Computed values

[r²SCAN+rVV10 with HSE06 band edges] Ag2In2Se3S (space group C2, monoclinic), V_{In}, in the growth that favours it most (remark: further charges may be stable): formation energy at the VBM for charge state +3 = 2.37 eV, formation energy at the VBM for charge state +2 = 2.21 eV, formation energy at the VBM for charge state +1 = 2.23 eV, formation energy at the VBM for charge state -1 = 2.78 eV, formation energy at the VBM for charge state -2 = 4.01 eV, formation energy at the VBM for charge state -3 = 4.90 eV